Q: What does DFT-HSE06 give for SrMg3SiN4 in Cm?
A: The cell volume V is 225.4 Å³, the number of formula units Z is 2 and the volume per atom is 12.52 Å³.